formula	symmetry	case	method	remark	result
PtGd2RaO5	P4/mbm	-	DFT (r2SCAN)	-	net magnetization 0.00 Bohr magnetons per atom
Ca2PtSi2	C2/m	-	DFT (r2SCAN)	-	stiffness coefficient c11 116 GPa; stiffness coefficient c12 45.7 GPa; stiffness coefficient c13 41.6 GPa; stiffness coefficient c22 156 GPa; stiffness coefficient c23 47.5 GPa; stiffness coefficient c33 141 GPa
rhombohedral β-CuCNS	-	substitutional ruthenium impurity at the copper site, 1 in 8	DFT (PBEsol)	-	substitution energy E_sub 2.69 eV
germanium disulfide	I-42d	-1.5% biaxial strain in the (001) plane	DFT (PBEsol)	-	lowest ω_opt(Γ) (< 0 if imaginary) 90.14 cm⁻¹
PtRu(0001) slab	R-3m	sites: 2	RPA, on RPBE's structures	-	RPA adsorption energy of H -0.17 eV; CO adsorption energy E_ads calculated within the random-phase approximation (RPA) -0.83 eV; E_ads(H) − E_ads(CO) (RPA) 0.66 eV
SnTeSe4	P2/m	at 300 K	r2SCAN+rVV10	-	median v_g of heat-carrying phonons along the direction of lowest κ 1.1 km s⁻¹; median lifetime of heat-carrying phonons along the direction of lowest thermal conductivity 54 ps
Cu4Ge	Imma	-	DFT (r2SCAN)	-	mean atoms-in-molecules (AIM) basin volume for Cu 11.6 Å3; mean atoms-in-molecules (AIM) basin volume for Ge 15.1 Å3
Sc2InTe2S2	C2/m	-	PET-OMat-S (machine-learned potential)	-	volume 28.0 Å³/atom
ZnBaB2O5	C2	p-type conduction	r2SCAN+SOC	-	thermopower at 600 K for a doping level of 1e+18 cm⁻³ 799 uV/K; thermopower at 600 K for a doping level of 1e+19 cm⁻³ 600 uV/K; thermopower at 600 K for a doping level of 1e+20 cm⁻³ 402 uV/K; thermopower at 600 K for a doping level of 1e+21 cm⁻³ 204 uV/K
Pt	Fm-3m	-	r2SCANh	-	net magnetization 0.53 Bohr magnetons per atom
delafossite copper indium oxide	-	+2.25% shear strain between [0001] and [11-20]	vdW-DF-cx	-	calculated minimum direct band gap 0.787 eV
MgHfAu4	C2/m	-	DFT (r2SCAN)	-	worst-axis ρ_0λ 26.3 ×10⁻¹⁶ Ω m²
Pd2Rh3	R-3m	-	DFT (r2SCAN)	-	volume 14.2 Å³/atom
silver arsenate	R3c	-	DFT (r2SCAN)	-	valence-band separation E_v1 − E_v2 0.10 eV
HgAg2SiSeS3(1 1 -1) slab	Cm	-	DFT (r2SCAN)	perhaps lowered by a distortion	surface energy 0.32 J m-2
Ga2InAg3	Pmmn	-	DFT (r2SCAN)	-	interband contribution to ε_2 at 0.5 eV 83; interband contribution to ε_2 at 0.75 eV 62; interband contribution to ε_2 at 1 eV 49; interband contribution to ε_2 at 1.25 eV 39; interband contribution to ε_2 at 1.5 eV 31; interband contribution to ε_2 at 2 eV 24